Q: What does PBEsol give for GeSi7C2 (R3m) (-1% biaxial strain in the (0001) plane)?
A: The strain normal to the (0001) plane is 0.568 %.